{"compound": "WReS2TeSe", "space_group": "Pm, monoclinic", "method": "PBE+D3(BJ)", "unit cell volume (12 atoms) [Å³]": 233.2}
{"compound": "Co", "space_group": "Fm-3m", "method": "SCAN", "conventional cell volume [Å³]": 42.77, "number of atoms in the cell": 4}
{"compound": "BaMgZnGe2", "space_group": "I-4m2", "method": "DFT (r2SCAN)", "cell volume [Å³]": 230.7, "number of atoms in the cell": 10, "volume per atom [Å³]": 23.07}
{"compound": "AlCu", "space_group": "P4/mmm", "method": "PBE+rVV10L", "volume of the unit cell [Å³]": 26.91, "number of atoms in the cell": 2, "volume per atom [Å³]": 13.46}
{"compound": "YPdAlSi2", "space_group": "I-4m2, tetragonal", "method": "DFT (PBEsol)", "unit cell volume (Z = 2) [Å³]": 166.7, "volume per atom [Å³]": 16.67}
{"compound": "Ir", "method": "DFT (PBE)", "unit cell volume (4 atoms) [Å³]": 57.70}
{"compound": "Mg4SSe3", "space_group": "P-6m2, hexagonal", "method": "DFT (r2SCAN)", "cell volume [Å³]": 189.9, "number of formula units Z": 1}
{"compound": "Cu4ZrSe4", "space_group": "I-42m, tetragonal", "method": "hybrid DFT (HSE06)", "unit cell volume (18 atoms) [Å³]": 385.6}
{"compound": "CuP2", "space_group": "Pa-3", "method": "DFT (r2SCAN)", "cell volume (12 atoms) [Å³]": 180.1}
{"compound": "K2Ga2As2O7", "space_group": "R-3m, rhombohedral", "method": "r2SCAN+rVV10", "volume of the unit cell (hexagonal axes, 39 atoms) [Å³]": 673.9, "volume per atom [Å³]": 17.28}
{"compound": "Nb8Mn", "space_group": "I4/mmm", "method": "hybrid DFT (HSE06)", "volume of the conventional unit cell [Å³]": 306.2, "number of formula units Z": 2, "volume per atom [Å³]": 17.01}
{"compound": "Fr2NaTmCl6", "space_group": "Fm-3m", "method": "r2SCAN+rVV10", "conventional cell volume (40 atoms) [Å³]": 1203}
{"compound": "PbZnSSe", "space_group": "P4/mmm, tetragonal", "method": "DFT (PBEsol)", "unit cell volume (4 atoms) [Å³]": 89.64}
{"compound": "LaIr5Pd2Ga9", "space_group": "I4mm, tetragonal", "method": "DFT (r2SCAN)", "volume of the unit cell (34 atoms) [Å³]": 532.1, "volume per atom [Å³]": 15.65}
{"compound": "HgMg3S3Se", "space_group": "R3m, rhombohedral", "method": "PBEsol+D3(BJ)", "volume of the conventional unit cell (hexagonal axes) [Å³]": 561.8, "number of formula units Z": 3}
{"compound": "FrCr(SeO4)2", "space_group": "R-3, rhombohedral", "method": "r2SCAN+U", "cell volume V (hexagonal axes, 36 atoms) [Å³]": 603.7}